crystal  space group  method  unit cell volume [Å³]  number of formula units Z  volume per atom [Å³]
Ni2Pd  P2/m  r2SCAN  73.56  2  12.26